DFT results

Crystal, Symmetry, Case, Theory, Remark, Result
InLu₇O₁₂, "Pm, no. 6", -, r2SCAN, -, mean radius of the first coordination shell around the lutetium site 2.321 Å
CsLuS₅U, "Cmcm, no. 63", -, r2SCAN+rVV10, -, electron effective mass me* along the a direction 7.8 m_0
L10 MnIr, P4/mmm, -, r2SCAN, -, plasma frequency 5.13 eV; rms band velocity at the Fermi level 5.43 ×10⁵ m/s; figure of merit ρ0λ 10.6 ×10⁻¹⁶ Ω m²; lowest plasma frequency ωp 4.18 eV; maximum plasma frequency 5.55 eV; product of resistivity and electron mean free path along the most favourable axis 9.16 ×10⁻¹⁶ Ω m²
C12H8IN3, P-1, -, r2SCAN+rVV10, -, Vzz(I) -104 ×10²¹ V/m²; I quadrupolar asymmetry parameter ηQ 0.41; size of the I NMR quadrupolar coupling CQ 1735 MHz; highest I NQR frequency 505 MHz
Au₈Cu₃Ga₂, "P2/m, no. 10", -, r2SCAN, -, electron occupation of the 4p subshell per gallium atom 2.4; band center ε_4p − EF of occupied Ga states -4.17 eV
K₂S₂SeSi, "C2/m, no. 12", -, HSE06, -, computed Eg^dir 3.58 eV; computed band-gap energy (incl. SOC) 3.53 eV
Cs2AgRhH6, P-3m1, -, r2SCAN, doubtful, average electron effective mass 1.33 m_0
BeSeO₃·H₂O, "P2₁2₁2₁, no. 19", at 300 K, r2SCAN, -, a-axis lattice thermal conductivity of a single 100 nm grain 1.3 W/m·K
FeMnSiTa, "F4̄3m, no. 216", -, r2SCAN, -, hull distance 126 meV/atom; cohesive energy 5.44 eV per atom; ρ 10.92 g/cm^3; formation energy E_f calculated with spin–orbit coupling (SOC) -0.312 eV per atom
Mo₆NbTi, "Amm2, no. 38", -, r2SCAN, -, Bader partial charge averaged over Ti sites 1.19 e; Bader partial charge averaged over Nb sites 0.58 e; Bader partial charge averaged over Mo sites -0.30 e
C₁₂H₃₄N₂Nd₂O₂₆P₄, "P1̄, no. 2", -, r2SCAN+rVV10, -, Bader partial charge averaged over N sites -1.07 e; Bader partial charge averaged over H sites 0.37 e; Bader partial charge averaged over Nd sites 2.37 e; Bader partial charge averaged over C sites 0.51 e; Bader partial charge averaged over P sites 3.69 e; Bader partial charge averaged over O sites -1.39 e
ZnGa2GeN4, I-42m, at 300 K, r2SCAN, -, median mean free path of heat-carrying phonons 330 nm; median group speed of heat-conducting phonon modes 4.3 km s⁻¹; median lifetime of heat-carrying phonons 70 ps